Computed values

NiCoFe$_2$As$_8$ (P$\bar{1}$, no. 2) by r2SCAN meta-GGA -> unit cell volume (12 atoms) 187.1 Å³
Hf(CN$_2$)$_2$ (hafnium carbodiimide) (Fddd, no. 70) by r2SCAN+rVV10 -> unit cell volume (56 atoms) 580.7 Å³
Cr$_2$FeKO$_8$ (C2/m, no. 12) by r2SCAN+U -> unit cell volume 363.4 Å³, number of formula units Z 2
Pd$_4$VTa$_3$ (I4mm, no. 107) by r2SCAN meta-GGA -> unit cell volume 254.9 Å³, number of formula units Z 2